{"formula": "TiTeS", "sg": "P-3m1, No. 164", "xc": "vdW-DF3-opt2", "formation energy [eV per atom]": -1.03}
{"formula": "PdHfF6", "sg": "R-3, No. 148", "xc": "r2SCAN", "formation energy [eV per atom]": -3.04}